With r2SCAN, we obtain for rhombohedral Ta4Na2O11 (R-3c) (300 K) a 50% thermal conductivity accumulation frequency at 100 nm grain size of 78 cm⁻¹ and a 90% thermal conductivity accumulation frequency at 100 nm grain size of 363 cm⁻¹.
Calculations on orthorhombic Au3Pd5 (Cmmm) with PET-MAD-S 1.6 (machine-learned potential) yield a volume per atom of 16.0 Å³ per atom.
With r²SCAN+rVV10 shifted to the HSE06 gap, we obtain for rhombohedral ZrPbO3 (R-3) a RI (long-wavelength limit) of 2.17, an ε_∞ of 4.69, an index of refraction at 589 nm of 2.24, a Δn (long-wavelength limit) of 0.083, a Δn at 589 nm of 0.087 and an Abbe value of 22. Experiment gives ZrPbO3 (Pbam) a refractive index of 2.18 (at 589 nm, middle principal value) and an electronic permittivity of 4.8.
With r²SCAN+rVV10, we obtain for tetragonal Bi4Tb2Li (P-4m2) a volume per atom of 27.6 Å³ per atom.
Calculations on monoclinic ordered ZrS0.5Se1.5 (Pm) with rev-vdW-DF2 (remark: doubtful: it includes the strain energy of another functional's geometry) yield a formation energy from the elements of -1.45 eV atom⁻¹.
With r²SCAN+rVV10, we obtain for trigonal Ga2Fe2Ge (P-3m1) (remark: not the ground state) a formation energy from the elements of -0.02 eV atom⁻¹.
With r2SCAN, we obtain for monoclinic RhNiP6 (C2/m) (remark: the magnetic order is undecided) a maximum local magnetic moment of 0.13 Bohr magnetons, a saturation magnetic polarisation J_s of 0.02 T, a magnitude of the spin polarisation P at the Fermi energy of 5 % and an energy gain of the FM state over the most stable alternative spin configuration of 1 meV per magnetic atom.
With LDA, we obtain for monoclinic Na2HOCl (P2_1/m) a ⟨ε_∞⟩ of 2.534 and a n_∞ (orientational average) of 1.592.
With LDA, we obtain for tetragonal Zn3Ni (I4/mmm) a volume per atom of 12.0 Å³ per atom.
Calculations on Na2MnSiO4(CO3) (P21/m) with HSE06 yield a theoretical energy gap of 3.41 eV.
With r2SCAN, we obtain for rhombohedral Zr2Hf2MgLi6N8 (R-3m) an incompressibility of 153 GPa.
With r²SCAN+rVV10, we obtain for monoclinic Sr3Li4Si2N6 (C2/m) an elastic shear modulus of 69 GPa and a Young's modulus (Y) of 169 GPa.
With r²SCAN+rVV10 with HSE06 band edges, we obtain for orthorhombic AgCuS(110) on a tetragonal CuInS2(110) substrate an E_v(AgCuS) - E_v(CuInS2) of 0.348 eV and an E_c(AgCuS) - E_c(CuInS2) of 0.288 eV.
Calculations on NiInGa (F-43m) with r2SCAN yield an interband contribution to ε_2 at 0.5 eV of 21, an interband contribution to ε_2 at 0.75 eV of 29, an interband contribution to ε_2 at 1 eV of 12, an interband contribution to ε_2 at 1.25 eV of 5.9, an interband contribution to ε_2 at 1.5 eV of 5.8 and an interband contribution to ε_2 at 2 eV of 11.
With r2SCAN, we obtain for Sc2Zr5Al (Amm2) an unscreened Drude plasma energy of 2.00 eV, an energy of the lowest plasmon mode of 15.20 eV, a −Re(ε)/Im(ε) at a wavelength of 633 nm of 0.18, a fraction of incident sunlight absorbed by an opaque specimen of 38 %, a visible light transmittance of a 10 nm film of 21 % and a hyperbolic spectral bandwidth Δ(ħω) of 0.00 eV.
With r²SCAN+rVV10, we obtain for monoclinic AlPoBr (P2_1/c) a shortest Al–Br bond length of 2.30 Å and a shortest Al–Po bond length of 2.74 Å.